| compound | space group | method | volume of the conventional unit cell (8 atoms) [Å³] | volume per atom [Å³] |
|---|---|---|---|---|
| Ba<sub>2</sub>SSe<sub>3</sub>Sr<sub>2</sub> | No. 47 | r²SCAN+D3(BJ)-ATM | 261.0 | 32.63 |